Simulation summary

| formula | symmetry | case | functional | remark | result |
|---|---|---|---|---|---|
| PtCaN | No. 131 | - | r2SCAN | - | mean atoms-in-molecules (AIM) charge on Ca 1.49 e; mean atoms-in-molecules (AIM) charge on Pt -0.17 e; mean atoms-in-molecules (AIM) charge on N -1.32 e |
| (100)-oriented Zr<sub>3</sub>P surface | No. 86 | Zr-terminated, with P beneath | r2SCAN | - | Δz of surface Zr (positive away from the slab center) -0.21 Å |
| Sr2HoSbO6 | P21/c | - | r2SCAN | - | maximum polar LO phonon wavenumber 719 cm⁻¹ |
| La<sub>3</sub>Sb<sub>2</sub>Te | No. 164 | - | r2SCAN+rVV10 | - | interband imaginary permittivity ε″ at 3 eV 9.5; interband imaginary permittivity ε″ at 5 eV 9.4 |
| manganese orthogermanate | No. 55 | - | r2SCAN+U | - | mean on-site force constant Φ<sub>ii</sub> of Mn 146 N/m; mean on-site force constant Φ<sub>ii</sub> of Ge 394 N/m; mean on-site force constant Φ<sub>ii</sub> of O 206 N/m |
| Zn<sub>2</sub>Rh<sub>3</sub>Hf | No. 164 | - | r2SCAN | - | real part of the dielectric constant at a wavelength of 633 nm 1.7; imaginary permittivity ε″ at 633 nm 21 |
| Ta<sub>2</sub>BaSe<sub>6</sub> | No. 12 | - | r2SCAN | - | average volume per atom 31.0 Å³ per atom |
| rubidium dichromate | No. 15 | n-type conduction | HSE06 with spin–orbit coupling | The electrons are so heavy that they may hop rather than move in bands, which the calculation assumes | Seebeck coefficient at 300 K and a carrier concentration of 1e+18 cm⁻³ -780 μV K⁻¹; Seebeck coefficient at 300 K and a carrier concentration of 1e+19 cm⁻³ -582 μV K⁻¹; Seebeck coefficient at 300 K and a carrier concentration of 1e+20 cm⁻³ -383 μV K⁻¹; Seebeck coefficient at 300 K and a carrier concentration of 1e+21 cm⁻³ -184 μV K⁻¹ |
| C-type yttrium(III) oxide | - | point defect Pd<sub>i</sub>, in the growth regime where the defect forms most readily | r2SCAN with HSE06 band edges | further charges may be stable | defect formation energy of the -2 charge state for E<sub>F</sub> at the valence band edge 14.13 eV; defect formation energy of the -3 charge state for E<sub>F</sub> at the valence band edge 19.84 eV; defect formation energy of the -4 charge state for E<sub>F</sub> at the valence band edge 26.37 eV |
| (10-11)-oriented SnCs<sub>2</sub>Ge<sub>3</sub>O<sub>9</sub> surface | No. 176 | - | r2SCAN | may be polar | E<sub>surf</sub> 1.15 J/m2 |
| Ba2Zn3F10 | C2/m | - | r2SCAN | - | B/G 2.53; longitudinal wave speed c<sub>L</sub> 4.66 km s⁻¹; v<sub>t</sub> 2.37 km s⁻¹; Debye-averaged speed of sound 2.66 km s⁻¹; Θ<sub>D</sub> 332 K; minimum lattice thermal conductivity 0.92 W/m-K |
| W<sub>2</sub>Ta<sub>14</sub>Sb | No. 139 | - | r2SCAN+rVV10 | - | area-averaged γ of the equilibrium crystal shape (ECS) 1.74 J/m2; area fraction of the dominant facet family in the Wulff shape 57 %; flatness of the equilibrium crystal shape 2.56; crystal elongation from the Wulff construction 1; sphericity of the equilibrium crystal shape 0.77; energy of formation for a particle 5 nanometres in size 0.287 eV atom⁻¹ |
| PuTlBr<sub>5</sub> | No. 15 | - | r2SCAN+rVV10 | - | heat of formation -1.37 eV atom⁻¹ |
| R-3m PdCoO2(01-12) on P21/c As2Se3(010) | - | - | r2SCAN+rVV10 | - | shortest film–substrate distance 2.44 Å; interfacial dipole 0.35 eV |
| CaSF | Cmce | - | r2SCAN | - | maximum phonon wavenumber 510 cm⁻¹; DOS-weighted average phonon frequency ω<sub>av</sub> 226 cm⁻¹; Debye temperature from the mean phonon frequency 434 K; widest gap in the phonon density of states 77 cm⁻¹; ZPE 42.1 meV atom⁻¹; c<sub>V</sub>(298 K) 0.736 kJ/(kg K) |
| (10-2)-oriented Sb<sub>3</sub>AsTe<sub>6</sub> surface | No. 11 | Te-terminated, with Te and Te beneath, from the bulk band edges | HSE06 | - | CBM depth below vacuum 4.41 eV |